Computed values

r²SCAN+U run on copper molybdate (P4_2/m, #84) finished: conventional cell volume = 271.7 Å³, number of atoms in the cell = 12, volume per atom = 22.64 Å³